4H-Ge
functional: PET-OMAD-S (machine-learned potential)
entropy at 298.15 K: 33.02 J/(mol K)
expt.: Ge (diamond cubic, Fd-3m): standard entropy 7.432 cal/(mol K) (298.15 K)

SnSi3 (space group R3m)
functional: PBEsol
entropy at 298.15 K: 101.24 J/(mol K)

AlB2-type ScB2
functional: PET-OMAD-S (machine-learned potential)
entropy at 298.15 K: 35.01 J/(mol K)

gamma-MoC
functional: PET-OMAD-S (machine-learned potential)
entropy at 298.15 K: 28.24 J/(mol K)
expt.: MoC (phase not stated): standard entropy 34.309 J/(mol K) (298 K)